Crystal & Symmetry & Functional & Result \\
\hline
tetragonal LaY$_2$Ni$_2$B$_2$N$_3$ & I4/mmm & r²SCAN & resistivity–mean free path product along the worst axis 38.1 ×10⁻¹⁶ Ω m² \\
tetragonal V$_2$Rh$_9$Pt & P4/mmm & r²SCAN & resistivity–mean free path product along the worst axis 13.2 ×10⁻¹⁶ Ω m² \\
tetragonal LaPd$_4$Au$_2$ & I4/mmm & r²SCAN & resistivity–mean free path product along the worst axis 20.4 ×10⁻¹⁶ Ω m² \\
trigonal Y$_2$Ir$_{12}$Si$_7$ & P$\bar{3}$ & r²SCAN & resistivity–mean free path product along the worst axis 53.5 ×10⁻¹⁶ Ω m² \\
Ba3Pd2As3 & Cmcm & r2SCAN+rVV10 & resistivity–mean free path product along the worst axis 590 ×10⁻¹⁶ Ω m² \\
monoclinic Hf$_6$P$_2$N & C2/m & r²SCAN & resistivity–mean free path product along the worst axis 38.3 ×10⁻¹⁶ Ω m² \\
rhombohedral Y$_8$Au$_3$Te$_4$Se & R$\bar{3}$m & r2SCAN+rVV10 & resistivity–mean free path product along the worst axis 35.6 ×10⁻¹⁶ Ω m² \\
La2CoZnC & P4/mmm & r²SCAN & resistivity–mean free path product along the worst axis 25.3 ×10⁻¹⁶ Ω m² \\
tetragonal Pt$_3$Ga & I4/mcm & r²SCAN & resistivity–mean free path product along the worst axis 15.7 ×10⁻¹⁶ Ω m² \\
CoNi2AuAl4 & R-3m & r²SCAN & resistivity–mean free path product along the worst axis 46.6 ×10⁻¹⁶ Ω m² \\
orthorhombic Sr$_6$Zn$_5$In & Cmmm & r²SCAN & resistivity–mean free path product along the worst axis 22.0 ×10⁻¹⁶ Ω m² \\
tetragonal SrZn$_2$SnGe & I4mm & r²SCAN & resistivity–mean free path product along the worst axis 40.7 ×10⁻¹⁶ Ω m² \\
orthorhombic Pt$_2$Cu$_5$Ga & Pbam & r²SCAN & resistivity–mean free path product along the worst axis 16.1 ×10⁻¹⁶ Ω m² \\
monoclinic Co$_4$Ni$_8$Rh & C2/m & r²SCAN & resistivity–mean free path product along the worst axis 11.8 ×10⁻¹⁶ Ω m²; spin polarization of the current 69 % \\
rhombohedral CoPt$_2$Al$_4$ & R$\bar{3}$m & r²SCAN & resistivity–mean free path product along the worst axis 43.2 ×10⁻¹⁶ Ω m² \\
orthorhombic CaMgSn$_5$ & Cmmm & r²SCAN & resistivity–mean free path product along the worst axis 19.4 ×10⁻¹⁶ Ω m² \\
orthorhombic Pd$_5$Au$_6$Zn & Cmmm & r²SCAN & resistivity–mean free path product along the worst axis 15.2 ×10⁻¹⁶ Ω m² \\
LaRhPdSn2 & P4/nmm & r²SCAN & resistivity–mean free path product along the worst axis 32.3 ×10⁻¹⁶ Ω m² \\
hexagonal CoZn$_{15}$ & P$\bar{6}$m2 & r²SCAN & resistivity–mean free path product along the worst axis 14.8 ×10⁻¹⁶ Ω m²; spin polarization of the current 43 % \\
orthorhombic Ce$_2$Rh$_3$Ge$_5$ & Ibam & r²SCAN & resistivity–mean free path product along the worst axis 42.2 ×10⁻¹⁶ Ω m²; spin polarization of the current 2 % \\
Ni3Cu2Al & P-3m1 & r²SCAN & resistivity–mean free path product along the worst axis 14.0 ×10⁻¹⁶ Ω m²; spin polarization of the current 32 % \\
monoclinic Mg$_2$GaAs & Cm & r²SCAN & resistivity–mean free path product along the worst axis 186 ×10⁻¹⁶ Ω m² \\
tetragonal HfTi$_2$Rh & P4/mmm & r²SCAN & resistivity–mean free path product along the worst axis 12.6 ×10⁻¹⁶ Ω m² \\
hexagonal Mg$_{14}$NiBi & P$\bar{6}$m2 & r²SCAN & resistivity–mean free path product along the worst axis 18.4 ×10⁻¹⁶ Ω m² \\
tetragonal ordered LaZn$_2$In$_{1.5}$Al$_{0.5}$ & P$\bar{4}$m2 & r²SCAN & resistivity–mean free path product along the worst axis 23.4 ×10⁻¹⁶ Ω m² \\
trigonal Ba$_3$CaPt$_2$O$_9$ & P$\bar{3}$m1 & r²SCAN & resistivity–mean free path product along the worst axis 47.3 ×10⁻¹⁶ Ω m²; spin polarization of the current -100 % \\
CaOs2P2 & I4/mmm & r²SCAN & resistivity–mean free path product along the worst axis 22.6 ×10⁻¹⁶ Ω m² \\
tetragonal Rh$_2$Pt$_6$Sn & P4$_2$/mnm & r²SCAN & resistivity–mean free path product along the worst axis 9.66 ×10⁻¹⁶ Ω m² \\
monoclinic Ag$_2$CuGaF$_6$ & P2$_1$/c & r²SCAN & resistivity–mean free path product along the worst axis 151 ×10⁻¹⁶ Ω m²; spin polarization of the current 45 % \\
tetragonal CePdAl$_3$ & - & r²SCAN & resistivity–mean free path product along the worst axis 19.9 ×10⁻¹⁶ Ω m² \\
orthorhombic Sc$_3$CoAu & Fmmm & r²SCAN & resistivity–mean free path product along the worst axis 35.1 ×10⁻¹⁶ Ω m² \\
tetragonal Pt$_2$RhSn & P4/mmm & r²SCAN & resistivity–mean free path product along the worst axis 16.3 ×10⁻¹⁶ Ω m² \\